Simulation summary

compound; symmetry; case; method; result; experiment
monoclinic K₃Y₂US₆; No. 12; -; r2SCAN+rVV10; site-resolved magnetic moment (U) 2.60 Bohr magnetons; -
tetragonal YMg₂Ga; No. 123; -; DFT (r2SCAN); "Mg–Mg nearest-neighbor distance 3.07 Å; shortest Y–Ga bond length 3.07 Å"; -
monoclinic C₂H₁₀ClN₂O₂P; No. 4; -; r2SCAN+rVV10 shifted to the HSE06 gap; "zero-frequency electronic refractive index 1.66; optical permittivity ε_opt 2.74; index of refraction at 589 nm 1.67; long-wavelength birefringence 0.017; 589 nm birefringence 0.018; Abbe no. 59"; -
monoclinic YTa₃O₉; No. 11; -; r2SCAN shifted to the HSE06 gap; "zero-frequency electronic refractive index 2.12; optical permittivity ε_opt 4.51; index of refraction at 589 nm 2.18; long-wavelength birefringence 0.076; 589 nm birefringence 0.089; Abbe no. 30"; -
rock-salt HgSe; Fm-3m; -; DFT (r2SCAN); calculated band gap including spin-orbit coupling 0.00 eV; HgSe (F-43m): band gap = 0.0 eV (zero-gap material)
tetragonal Zr₂TaC₂N; No. 139; -; MACE-MPA-0 (machine-learned potential); min. optical phonon freq. at Γ (imag. as negative) 117.8 cm^-1; -
tetragonal ordered Ge₀.₅Si₂Sn₀.₅C₂; No. 82; +0.75% axial strain in the [001] direction; PET-OMat-S+D3(BJ) (machine-learned potential); "mean κ_lat (T = 300 K) 72.92 W/m-K; κL perpendicular to c at 300 K 74.75 W/m-K; lattice thermal conductivity in the c direction at 300 K 69.27 W/m-K; isotropic average of the lattice thermal conductivity tensor at 300 K in the absence of isotopic disorder 82.69 W/m-K"; -
Sr5O4; P-3m1; -; DFT (r2SCAN); volume per atom 20.3 Å³ per atom; -